With r²SCAN, we obtain for Ir4Fe2Cr3 (#71) (remark: not the ground state; doubtful) a longitudinal wave speed cL in a polycrystal of 5.284 km s⁻¹, a shear sound speed (polycrystalline) of 3.032 km s⁻¹ and a Debye temperature ΘD from the average sound velocity of 421.9 K.